{"formula": "AlAgHg2Te4", "sg": "I-42m, No. 121", "xc": "r2SCAN", "E_form [eV per atom]": -0.31}
{"formula": "CsNa2BN2", "sg": "I4/mmm", "xc": "PBEsol+D3(BJ)", "E_form [eV per atom]": -0.80}
{"formula": "LaMgIn5", "sg": "P4/mmm", "xc": "r2SCAN", "E_form [eV per atom]": -0.35}
{"formula": "Ni3NbGe2", "sg": "P63/mmc, No. 194", "xc": "PET-OMat-S (machine-learned potential)", "E_form [eV per atom]": -0.32}